DFT results

Q: What does PBE give for monoclinic GeK₃LiO₄ in C2?
A: The unit-cell volume is 628.9 Å³ and the number of atoms in the cell is 36.

Task: estimate the r2SCAN+rVV10 result for monoclinic CrSbSe₄ in C2/m.
Answer: unit-cell volume 287.9 Å³, number of atoms in the cell 12 and volume per atom 23.99 Å³

Q: What does HSE06 give for orthorhombic As₃In₄N in Amm2?
A: The unit-cell volume (Z = 2) is 396.2 Å³ and the volume per atom is 24.76 Å³.

Q: What does r2SCAN give for NaAlGa in P4/nmm?
A: The unit-cell volume (6 atoms) is 128.7 Å³.

Q: What does r2SCAN give for CrF3 in Fd-3m?
A: The unit-cell volume (Z = 16) is 1048 Å³.

Task: estimate the LAK result for orthorhombic Ca₂HfOS₃ in Immm.
Answer: unit-cell volume (Z = 2) 297.2 Å³ and volume per atom 21.23 Å³

Task: estimate the PBEsol result for orthorhombic AgCa₆Pt₅ in Cmmm.
Answer: unit-cell volume 498.0 Å³, number of formula units Z 2 and volume per atom 20.75 Å³

Q: What does r2SCAN+rVV10 give for Sc7InGa2S12 in P-1?
A: The unit-cell volume is 475.2 Å³ and the number of formula units Z is 1.

Task: estimate the MS0 result for δ1-molybdenum mononitride.
Answer: unit-cell volume (2 atoms) 20.14 Å³

Q: What does HSE06 give for UGeO4 in I41/amd?
A: The unit-cell volume (24 atoms) is 325.9 Å³ and the volume per atom is 13.58 Å³.

Q: What does PBEsol give for orthorhombic CoMnSi?
A: The unit-cell volume (Z = 4) is 137.1 Å³.

Q: What does r2SCAN give for CaNiNb2N4 in Cmcm?
A: The unit-cell volume is 356.5 Å³ and the number of formula units Z is 4.

Q: What does PBE+D3(BJ) give for trigonal Ge₂S₂SeTe in P3m1?
A: The unit-cell volume is 130.9 Å³ and the number of formula units Z is 1.

Q: What does r2SCANh give for orthorhombic BaIr₂O₅ in Imma?
A: The unit-cell volume is 430.1 Å³ and the number of formula units Z is 4.

Q: What does r2SCAN give for Mg4NiO5 in I4/m?
A: The unit-cell volume is 184.6 Å³ and the number of atoms in the cell is 20.

Task: estimate the r2SCAN result for monoclinic Cd₂HgMg₂SeTe₄ in Cm.
Answer: unit-cell volume 666.6 Å³, number of formula units Z 2 and volume per atom 33.33 Å³